First-principles data

With DFT-PBEsol, we obtain for the (10-10) surface of Mg3RhCu2 in P-3m1 (15.2 Å film) a work function of 3.84 eV.